First-principles data

Crystal  Symmetry  Method  E_f [eV/atom]  observed
Sb  Im-3m  r2SCAN+rVV10  0.32  Sb (amorphous, IV, explosive): formation enthalpy = 2.54 kcal/mol, or 0.11 eV/atom (298 K, relative to crystalline Sb III)